Calculated properties

## tetragonal SrFeO4 (I41/a, #88)
r2SCAN meta-GGA results
volume of the unit cell (24 atoms): 329.8 Å³

## cubic Mg4Hf4Cu3AgCd4 (P-43m, #215)
r2SCAN meta-GGA results
volume of the unit cell (16 atoms): 294.1 Å³

## BaThO3 (Pnma)
r2SCAN meta-GGA results
volume of the unit cell (20 atoms): 365.6 Å³

## rhombohedral HgCdTe2 (R3m, #160)
PET-OMat-S (machine-learned potential) results
volume of the unit cell (hexagonal axes): 440.5 Å³
number of formula units Z: 3

## NaNO2 (Imm2)
r2SCAN meta-GGA results
volume of the unit cell (Z = 2): 102.3 Å³

## monoclinic GeSiO4 (Cc, #9)
SevenNet-l3i5 (machine-learned potential) results
volume of the unit cell: 461.4 Å³
number of formula units Z: 4

## Ag2ZrCl6 (R-3)
PET-MAD-S 1.6 (machine-learned potential) results
volume of the unit cell (hexagonal axes): 688.0 Å³
number of atoms in the cell: 27

## monoclinic Ba3IrO6 (C2/m, #12)
MACE-MPA-0 (machine-learned potential) results
volume of the unit cell: 350.7 Å³
number of formula units Z: 2

## monoclinic LuAlSi2O7 (C2/c, #15)
SevenNet-l3i5 (machine-learned potential) results
volume of the unit cell (Z = 4): 504.2 Å³

## orthorhombic SO2Cl2 (Fdd2, #43)
rVV10 results
volume of the unit cell: 834.8 Å³
number of atoms in the cell: 40
volume per atom: 20.87 Å³

## MnFe4Pt2Ni3 (P4mm)
DFT (PBE) results
volume of the unit cell (10 atoms): 126.5 Å³
volume per atom: 12.65 Å³

## monoclinic KAg3S2 (C2/m, #12)
r²SCAN+rVV10 results
volume of the unit cell: 519.1 Å³
number of atoms in the cell: 24